Task: estimate the r2SCAN meta-GGA result for MnTaN (No. 129).
Answer: conventional cell volume 69.54 Å³, number of formula units Z 2 and volume per atom 11.59 Å³